First-principles data

Within DFT (r2SCAN), LaCoRuP2 (space group I-4m2) is found to have a volume-normalised absorption cross-section of a small spherical particle in water over 400–700 nm of 17 μm²/μm³ and a volume-normalised absorption cross-section of a small spherical particle in water over 700–1350 nm of 6.6 μm²/μm³. Within DFT (r2SCAN), hexagonal SSn3Ti5 (space group P6_3/mcm) is found to have a volume-normalised absorption cross-section of a small spherical particle in water over 400–700 nm of 14 μm²/μm³ and a volume-normalised absorption cross-section of a small spherical particle in water over 700–1350 nm of 5.5 μm²/μm³.